Simulation summary

SiO2 [P6222]; MACE-MPA-0+D3(BJ) (machine-learned potential); unit-cell volume (9 atoms): 124.3 Å³
NaPb2GaO4 [I-42m]; vdW-DF3-opt1; conventional cell volume: 274.0 Å³; number of atoms in the cell: 16